GeInO6Sb [P42nm] / r2SCAN meta-GGA / vibrational free energy (50 K): 74 meV/atom / vibrational free energy (100 K): 73 meV/atom / vibrational free energy (200 K): 66 meV/atom / vibrational free energy (298 K): 52 meV/atom / vibrational free energy (600 K): -25 meV/atom / vibrational free energy (1000 K): -182 meV/atom
Ca3Au9Al2 [Immm] / r2SCAN meta-GGA / permittivity at 633 nm (ε1): -12 / permittivity at 633 nm (ε2): 15
sodium calcium titanium phosphide Na4Ca2TiP4 [Cc] / r²SCAN shifted to the HSE06 gap / refractive index at 589 nm (perpendicular to the bc plane): 2.96 / refractive index at 589 nm (along b): 3.02 / refractive index at 589 nm (along c): 3.06
rubidium thallium ruthenium chloride Rb2TlRuCl6 [I4/m] / r²SCAN+rVV10 / nearest neighbours (Ru–Cl): 2.35 Å / nearest neighbours (Tl–Cl): 2.99 Å / nearest neighbours (Rb–Cl): 3.33 Å
magnesium vanadium oxide MgV3O8 [C2/m] / r2SCAN meta-GGA / mean distance from the Mg site to its 6 nearest neighbours: 2.100 Å
Au2SnF8 [P-1], holes / r²SCAN+SOC (remark: The undoped crystal's own electrons and holes change the coefficient by 10 μV/K or more up to 10¹⁸ per cm³ at 900 K, and the second set's often at heavier doping and lower temperature too. Those values hang on the gap, and on giving electrons and holes the same relaxation time. r2SCAN usually makes a gap too narrow. HSE06 gives these bands a gap of 3.03 eV; The holes are so heavy that they may hop rather than move in bands, which the calculation assumes) / highest power factor over relaxation time (300 K): 4.0 ×10¹⁰ W/(m K² s) / highest power factor over relaxation time (600 K): 4.3 ×10¹⁰ W/(m K² s) / highest power factor over relaxation time (900 K): 4.1 ×10¹⁰ W/(m K² s)
Y-Fe-Al compound YFe9Al2 [P4/mbm] / r2SCAN meta-GGA / nearest neighbours (Fe–Fe): 2.41 Å / nearest neighbours (Fe–Al): 2.66 Å / nearest neighbours (Y–Fe): 3.05 Å
Ir(001) on Ta-ended TaN(0001) (ε-TaN structure) / r²SCAN+rVV10 (remark: this method failed its lab check) / work of separation: 7.18 J/m² / work of adhesion (at most twice the metal's surface energy): 7.11 J/m² / contact angle: 0 degrees
bismuth gold fluoride BiAuF6 [Fm-3m] / vdW-DF-C09 (remark: doubtful: it includes the strain energy of another functional's geometry) / formation energy: -1.5 eV per atom
NaGaO2 [Pna21], Yb on Na's site / r²SCAN with HSE06 band edges (remark: further charges may be stable) / zero phonon line (hole capture at charge +1): 2.49 eV / relaxation energy (hole capture at charge +1): 0.70 eV / mean phonon energy (hole capture at charge +1): 53 meV / lower bound on the Huang Rhys factor (hole capture at charge +1): 13.1 / classical barrier to nonradiative capture (hole capture at charge +1): 1.15 eV / emission peak if radiative (hole capture at charge +1): 1.79 eV
A15 V3Sb [Pm-3n], (111) surface / r2SCAN meta-GGA / surface energy: 2.3 J/m²
lead tin sulfide Pb2SnS3 [Pmmn], -1% biaxial strain in the (001) plane / GW (G0W0 from r²SCAN) / theoretical band gap: 1.2 eV